Simulation summary

| Compound | Space group | Theory | Result |
|---|---|---|---|
| zincblende magnesium sulphide | - | r2SCAN meta-GGA | unit cell volume (Z = 4) 182.1 Å³; volume per atom 22.76 Å³ |
| RhNi<sub>2</sub>Al<sub>3</sub> | P-3m1, #164 | DFT-LDA | unit cell volume (Z = 1) 72.14 Å³ |
| WGa<sub>12</sub> | Im-3, #204 | SevenNet-l3i5 (machine-learned potential) | unit cell volume (Z = 2) 464.6 Å³ |
| orthorhombic Ag2SO4 | Fddd | r2SCAN+D4 | unit cell volume (56 atoms) 754.3 Å³ |
| CaCl2-type platinum(IV) oxide | - | GGA-PBEsol | unit cell volume 63.65 Å³; number of atoms in the cell 6 |
| KLaZr2O6 | Pmm2 | GGA-PBEsol | unit cell volume (10 atoms) 139.4 Å³ |
| LiAgMoO<sub>4</sub> | I-4, #82 | SevenNet-0 (machine-learned potential) | unit cell volume (14 atoms) 232.7 Å³ |
| Sc<sub>4</sub>C | Cmce, #64 | r2SCAN meta-GGA | unit cell volume 414.6 Å³; number of formula units Z 4 |
| Mg<sub>7</sub>SiN<sub>6</sub> | Ibam, #72 | r2SCAN meta-GGA | unit cell volume (56 atoms) 633.4 Å³ |
| wurtzite beryllium telluride | - | GGA-PBEsol | unit cell volume 88.35 Å³; number of formula units Z 2 |
| MoAgPt | I4mm | r2SCAN meta-GGA | unit cell volume (6 atoms) 95.10 Å³ |
| Ag<sub>2</sub>Ga<sub>2</sub>SeTe<sub>3</sub> | C2, #5 | HSE06 hybrid DFT | unit cell volume 470.1 Å³; number of formula units Z 2; volume per atom 29.38 Å³ |
| Co2GaAl | P4/mmm | PET-MAD-S 1.6 (machine-learned potential) | unit cell volume (4 atoms) 45.42 Å³ |
| BaCuBi | P63/mmc | WC | unit cell volume 176.6 Å³; number of formula units Z 2 |
| GaP | R-3m | PBE+D3 | unit cell volume (hexagonal axes) 252.3 Å³; number of formula units Z 6 |
| Ti<sub>2</sub>Rh<sub>2</sub>MgZn | C2/m, #12 | GGA-PBEsol | unit cell volume 183.0 Å³; number of atoms in the cell 12 |
| CaCu<sub>2</sub>Te<sub>2</sub> | P-3m1, #164 | r2SCAN+rVV10 | unit cell volume (Z = 1) 117.0 Å³; volume per atom 23.41 Å³ |
| K<sub>3</sub>AuSeS | R3c, #161 | GGA-PBEsol | unit cell volume (hexagonal axes, 36 atoms) 1170 Å³ |
| Zr<sub>5</sub>C<sub>4</sub> | R-3m, #166 | r2SCAN meta-GGA | unit cell volume (hexagonal axes, 27 atoms) 393.0 Å³ |
| Au<sub>3</sub>Cu | Pm-3m, #221 | MS0 | unit cell volume 61.79 Å³; number of atoms in the cell 4; volume per atom 15.45 Å³ |
| Sr<sub>2</sub>Cu<sub>2</sub>In<sub>3</sub> | C2/m, #12 | r2SCAN meta-GGA | unit cell volume 347.8 Å³; number of atoms in the cell 14 |
| CoPd2H2 | R-3m | r2SCAN meta-GGA | unit cell volume (hexagonal axes) 138.2 Å³; number of atoms in the cell 15 |
| Pb<sub>4</sub>CdTe<sub>5</sub> | Immm, #71 | GGA-PBEsol | unit cell volume 643.2 Å³; number of formula units Z 2 |
| La<sub>2</sub>PBr<sub>2</sub> | C2/m, #12 | BEEF-vdW | unit cell volume (10 atoms) 332.8 Å³ |